Calculated properties

When Rb3Ce3ZrS8 (R-3m) is calculated with r2SCAN+rVV10, the net magnetic moment is 1.00 μB per formula unit. When CuKSb2Se4 (#63) is calculated with r2SCAN+rVV10, the total spin moment is 0.00 μB/formula unit.